First-principles data

Formula & Space group & System & Functional & Result \\
\hline
MgRuIrSb & F-43m & 121Sb Mössbauer spectrum & r2SCAN & Sb isomer shift δ (vs. InSb) 3.54 mm/s; signed quadrupole coupling constant (QCC) of Sb 0.00 mm/s \\
pyrochlore Ca₂Sb₂O₇ & - & recoil-free γ-ray resonance absorption by antimony-121 & r2SCAN & Sb isomer shift δ (vs. InSb) 8.68 mm/s; signed quadrupole coupling constant (QCC) of Sb 0.43 mm/s; electric field gradient Vzz at Sb -0.99 ×10²¹ V/m²; quadrupole asymmetry parameter for antimony 0.00 \\
CoSbSe & Pmn2₁ & recoil-free γ-ray resonance absorption by antimony-121 & r2SCAN & Sb isomer shift δ (vs. InSb) -0.59 mm/s; signed quadrupole coupling constant (QCC) of Sb -15.77 mm/s; electric field gradient Vzz at Sb 36.0 ×10²¹ V/m²; quadrupole asymmetry parameter for antimony 0.18 \\
AgSb2 & P-3m1 & 121Sb Mössbauer spectrum & r2SCAN+rVV10 & Sb isomer shift δ (vs. InSb) -1.89 mm/s; signed quadrupole coupling constant (QCC) of Sb -0.34 mm/s; electric field gradient Vzz at Sb 0.78 ×10²¹ V/m²; quadrupole asymmetry parameter for antimony 0.00 \\
La12Ni6Sb & Im-3 & 121Sb Mössbauer spectrum & r2SCAN & Sb isomer shift δ (vs. InSb) 1.02 mm/s; signed quadrupole coupling constant (QCC) of Sb 0.00 mm/s \\
KSbCl4 & C2/c & 121Sb Mössbauer spectrum & r2SCAN+rVV10 & Sb isomer shift δ (vs. InSb) -6.77 mm/s; signed quadrupole coupling constant (QCC) of Sb 8.12 mm/s; electric field gradient Vzz at Sb -18.5 ×10²¹ V/m²; quadrupole asymmetry parameter for antimony 0.21 \\
Hf₆FeSb₂ & P6̄2m & recoil-free γ-ray resonance absorption by antimony-121 & r2SCAN & Sb isomer shift δ (vs. InSb) 2.36 mm/s; signed quadrupole coupling constant (QCC) of Sb 0.90 mm/s; electric field gradient Vzz at Sb -2.05 ×10²¹ V/m² \\
Y₃Rh₉Si₂Sb₃ & P6̄2m & recoil-free γ-ray resonance absorption by antimony-121 & r2SCAN & Sb isomer shift δ (vs. InSb) 1.87 mm/s; signed quadrupole coupling constant (QCC) of Sb 1.06 mm/s; electric field gradient Vzz at Sb -2.42 ×10²¹ V/m²; quadrupole asymmetry parameter for antimony 0.29 \\